First-principles data

Within r2SCAN, BaGdCuO₂(BO₃) in P4bm, no. 100 is found to have an energy above hull of 0.0 meV/atom, a cohesive energy of 6.09 eV/atom and a density of 6.70 g/cm³.
P-type conduction in BaCa₃Si₁₀O₆N₁₂ in P1, no. 1 was studied in HSE06 with spin–orbit coupling, where its Seebeck coefficient at 600 K (doping 1e+18 per cm³) equals 678 μV/K, its Seebeck coefficient at 600 K (doping 1e+19 per cm³) equals 480 μV/K, its Seebeck coefficient at 600 K (doping 1e+20 per cm³) equals 284 μV/K and its Seebeck coefficient at 600 K (doping 1e+21 per cm³) equals 105 μV/K.
A Ge vacancy defect in ZnBeGe₂N₄ in I4̄, no. 82 (2d site at (0, 0.5, 0.75)) was studied in r2SCAN with HSE06 band edges (remark: further charges may be stable), where its unpaired electrons (charge -2) equals 2, its unpaired electrons (charge -3) equals 1 and its unpaired electrons (charge -4) equals 0.00.
lithium copper mercury bromide (LiCuHg₂Br₆) in P1, no. 1 was studied in r2SCAN+rVV10, where its energy above hull equals 20 meV/atom, its cohesive energy equals 2.34 eV/atom, its density equals 6.01 g/cm³ and its formation energy with spin-orbit coupling equals -0.721 eV/atom.